Calculated properties

Task: estimate the r²SCAN result for Ca2MgZn7 [P-4m2].
Answer: ρλ along the worst axis 12.5 ×10⁻¹⁶ Ω m²

Q: What does r²SCAN give for Sm3Ir2Si2 [Cmcm]?
A: The ρλ along the worst axis is 54.4 ×10⁻¹⁶ Ω m².

Q: What does r²SCAN give for AmAgZnP2 [P3m1]?
A: The ρλ along the worst axis is 25.1 ×10⁻¹⁶ Ω m² and the charge-current spin polarization Pj is 86 %.

Q: What does r²SCAN give for SrCu3Ga2 [Cmcm]?
A: The ρλ along the worst axis is 20.2 ×10⁻¹⁶ Ω m².

Q: What does r²SCAN give for MnIr5Al6 [Cmmm]?
A: The ρλ along the worst axis is 45.0 ×10⁻¹⁶ Ω m².

Task: estimate the r²SCAN result for Ta5Si [Cmmm].
Answer: ρλ along the worst axis 19.8 ×10⁻¹⁶ Ω m²

Task: estimate the r²SCAN result for Ir8Pd [I4/mmm].
Answer: ρλ along the worst axis 6.15 ×10⁻¹⁶ Ω m²

Task: estimate the r²SCAN result for Zr2CrB6 [P6/mmm].
Answer: ρλ along the worst axis 27.8 ×10⁻¹⁶ Ω m² and charge-current spin polarization Pj -5 %

Q: What does r²SCAN give for TiNbPd6 [P4/mmm]?
A: The ρλ along the worst axis is 15.7 ×10⁻¹⁶ Ω m².

Q: What does r²SCAN+rVV10 give for SrCaPd [P2_1/m]?
A: The ρλ along the worst axis is 35.4 ×10⁻¹⁶ Ω m² and the charge-current spin polarization Pj is -3 %.

Q: What does r²SCAN give for La6Ir3In [P2_1/m]?
A: The ρλ along the worst axis is 63.3 ×10⁻¹⁶ Ω m².

Task: estimate the r²SCAN result for BaAu2Ga3 [P6/mmm].
Answer: ρλ along the worst axis 13.0 ×10⁻¹⁶ Ω m²

Q: What does r²SCAN give for CoPd3 [P6_3/mmc]?
A: The ρλ along the worst axis is 12.2 ×10⁻¹⁶ Ω m² and the charge-current spin polarization Pj is 30 %.

Task: estimate the r²SCAN result for Ca2LaNi4Ga2 [C2/m].
Answer: ρλ along the worst axis 25.8 ×10⁻¹⁶ Ω m²

Q: What does r²SCAN give for La2RuAg [P4/mmm]?
A: The ρλ along the worst axis is 20.2 ×10⁻¹⁶ Ω m².

Q: What does r²SCAN give for Ho2Mo3Si4 [P2_1/c]?
A: The ρλ along the worst axis is 62.9 ×10⁻¹⁶ Ω m².

Task: estimate the r²SCAN result for FeRh2Se4 [Cm].
Answer: ρλ along the worst axis 189 ×10⁻¹⁶ Ω m²

Task: estimate the r²SCAN result for Ag12ZnSn3 [P4/mmm].
Answer: ρλ along the worst axis 12.9 ×10⁻¹⁶ Ω m²

Q: What does r²SCAN give for CoPt6Zn [P4/mmm]?
A: The ρλ along the worst axis is 9.04 ×10⁻¹⁶ Ω m² and the charge-current spin polarization Pj is 20 %.

Q: What does r²SCAN+rVV10 give for Y3ZrBi5 [P6_3/mcm]?
A: The ρλ along the worst axis is 53.8 ×10⁻¹⁶ Ω m².

Task: estimate the r²SCAN result for Pt6TlSn [P4/mmm].
Answer: ρλ along the worst axis 22.2 ×10⁻¹⁶ Ω m²

Task: estimate the r²SCAN result for Sc5IrPt2 [Pbam].
Answer: ρλ along the worst axis 31.6 ×10⁻¹⁶ Ω m²

Task: estimate the r²SCAN result for FeAl6 [Cmcm].
Answer: ρλ along the worst axis 58.8 ×10⁻¹⁶ Ω m²

Task: estimate the r²SCAN result for Sc2Ni3Cu [P6_3/mmc].
Answer: ρλ along the worst axis 23.7 ×10⁻¹⁶ Ω m²